Computed values

Crystal & Symmetry & Method & Result \\
\hline
Ga4ScLuS8 & C2/m & r²SCAN & volume of the conventional unit cell 577.3 Å³; number of atoms in the cell 28 \\
Sc3YMg3 & P6_3/m & PET-OMAD-S (machine-learned potential) & volume of the conventional unit cell 337.8 Å³; number of atoms in the cell 14; volume per atom 24.13 Å³ \\
BaSiP2O8 & C2/m & PET-OMAD-S+D3(BJ) (machine-learned potential) & volume of the conventional unit cell (Z = 2) 292.7 Å³ \\
MnFe2BGe & I4/mcm & GGA-PBE & volume of the conventional unit cell (20 atoms) 229.8 Å³; volume per atom 11.49 Å³ \\